DFT results

formula  space group  method  computed minimum direct band gap [eV]
Cr1 Lu1 Se3  R3c  HSE06  0.89